Calculated properties

Within HSE06, on the structure from r²SCAN+rVV10, of the electrons alone, at long wavelengths, WHgAsPSe$_2$ [P3m1] is found to have a HSE06 birefringence of 1.176 and a HSE06 refractive index of 3.669.